Computed values

alpha-LaB3O6 | r²SCAN+rVV10, harmonic | ratio of the frequencies just above and just below the lowest phonon gap in r2SCAN (1 for a gapless spectrum) 1.01 | r2SCAN zero-point vibrational energy 111.1 meV atom⁻¹ | entropy of lattice vibrations at 298 K at the r2SCAN level 137 J/(mol K)
ordered SrTe0.75Se0.25 (No. 221) | PET-OMAD-S (machine-learned potential) | mean linear expansion coefficient α at room temperature 19.66 ppm/K | average Grüneisen parameter at room temperature 1.904 | heat capacity Cp at room temperature 50.50 J/(mol K) | absolute entropy at 298.15 K 90.62 J/(mol K)